Calculated properties

According to r²SCAN, an isolated Zr solute atom in Nb<sub>3</sub>B<sub>2</sub> (P4/mbm, #127) has a heat of solution of zirconium on the niobium sublattice of 0.28 eV, a ΔH<sub>sol</sub>(Zr on Nb site) at saturation of 0.31 eV and a relaxation volume of Zr on the Nb site of 3.4 Å³. According to r²SCAN, W<sub>6</sub>Ti<sub>6</sub>CsN<sub>15</sub> (P-31m, #162) has a crystal density of 8.38 g/cc, a cohesive energy E<sub>c</sub> of 6.35 eV atom⁻¹ and a density of states at the Fermi level of 0.25 per eV per atom. According to r²SCAN, GaCu<sub>6</sub>Y<sub>2</sub> (P-3m1, #164) has a hyperbolic spectral bandwidth Δ(ħω) of 0.00 eV and an average imaginary part of the interband relative permittivity (800–2500 nm) of 52. According to r²SCAN+rVV10 shifted to the HSE06 gap, C<sub>12</sub>H<sub>12</sub>O<sub>2</sub> (P2<sub>1</sub>/c, #14) has a direct-transition absorption onset at α = 1 × 10⁴ cm⁻¹ of 3.50 eV, a calculated absorption edge offset above E<sub>g</sub> of 0.05 eV, a direct-transition absorption onset at α = 10 × 10⁴ cm⁻¹ of 3.63 eV, an α at 589 nm (direct transitions only) of 0.00 per μm and a theoretical maximum power conversion efficiency of a 0.5 μm thick solar cell from direct absorption of 1.2 %. According to r²SCAN, Ga<sub>2</sub>SrO<sub>4</sub> (P6<sub>3</sub>, #173) has a crystal density of 4.74 g/cc, a signed distance to the hull of all other phases (positive above) of 15 meV/atom and a cohesive energy E<sub>c</sub> of 5.14 eV atom⁻¹. At the r²SCAN level, K<sub>2</sub>Zn(SO<sub>4</sub>)<sub>2</sub>·6H<sub>2</sub>O (P2<sub>1</sub>/c, #14) shows a bulk modulus K of 28 GPa. At the HSE level, CoRh<sub>2</sub>Mo (Pmm2, #25) (remark: doubtful) shows a cell volume per atom of 13.5 Å3/atom. At the r²SCAN+rVV10 level, Ba2CoIr (R3m) shows a magnetic moment of 0.59 μB per atom. According to r²SCAN+U, V2O3F (Imma) (at 300 K) has a κ-weighted median phonon group velocity for transport along the least conductive direction of 2.4 km/s and a median phonon lifetime (heat-carrying modes, minimum-κ direction) of 6.9 ps. According to PBEsol+DMFT at 300 K with a fixed double counting, Nb4VN6 (P-6c2) (double counting: fixed, bands: pbesol, kelvin: 300) has a minimum of the magnetic-ion character at the VBM and at the CBM (DMFT, 0 if gapless or if the gap is set by a wide band) of 0.00 %. According to r²SCAN, InPtLa<sub>4</sub> (F-43m, #216) has a number of electrons per f.u. not assigned to any atom of 0.04. At the r²SCAN level, Ga<sub>2</sub>NbTa<sub>3</sub>C<sub>2</sub> (P3m1, #156) shows a tantalum 5d density of states at the Fermi energy per eV per tantalum atom of 0.63, a niobium 4d density of states at the Fermi energy per eV per niobium atom of 0.71, a gallium 4s density of states at the Fermi energy per eV per gallium atom of 0.005, a gallium 4p density of states at the Fermi energy per eV per gallium atom of 0.13 and a carbon 2p density of states at the Fermi energy per eV per carbon atom of 0.063. At the r²SCAN level, AuRhRu<sub>2</sub>La<sub>6</sub> (R3, #146) shows an average imaginary part of the interband relative permittivity (800–2500 nm) of 34. At the HSE06 with spin–orbit coupling level, electron carriers in K<sub>2</sub>CdSe<sub>2</sub>O<sub>6</sub> (R-3m, #166) shows a peak τ-scaled power factor σS²/τ at room temperature under the constraint abs(S) ≥ 100 μV K⁻¹ of 3.5 ×10¹⁰ W/(m K² s). According to r²SCAN+SOC, the (110) surface of Ba2SrMg (P4mm) (15.0 Å film) has a calculated E<sub>g</sub> of 0.00 eV. According to r²SCAN+rVV10, Mg(0001) on MgF2(101) (rutile structure) (remark: this method failed a lab check: a work of adhesion's change between two substrates) has a work of separation W<sub>sep</sub> of 0.540 J/m^2, an interfacial work of adhesion (bounded above by 2γ of the metal) of 0.542 J/m^2 and an angle of contact of 101 °.